First-principles data

Within hybrid DFT (HSE06), TiPb₉O₁₁ in P4 is found to have an electronic permittivity of 5.84, a refractive index of 2.42, a birefringence of 0.191, a reflectance below the gap of 0.172 and an electronic polarisability of 56.1 Å³ per formula unit.
Al₂SnB₂O₆F₂ in I4₁/amd was studied in DFT (r2SCAN), where its electronic permittivity equals 2.44, its ionic permittivity equals 3.05, its refractive index equals 1.56, its birefringence equals 0.013, its reflectance below the gap equals 0.048 and its electronic polarisability equals 14.0 Å³ per formula unit.
Within hybrid DFT (HSE06), double perovskite RuHoSr₂O₆ is found to have an electronic permittivity of 4.82, a refractive index of 2.19, a birefringence of 0.017, a reflectance below the gap of 0.140 and an electronic polarisability of 18.2 Å³ per formula unit.
Within r2SCAN and r2SCAN+rVV10, Cs₂SiAs₂ in Ibam is found to have an electronic permittivity of 5.59, an ionic permittivity of 3.64, a refractive index of 2.37, a birefringence of 0.521, a reflectance below the gap of 0.165 and an electronic polarisability of 25.2 Å³ per formula unit.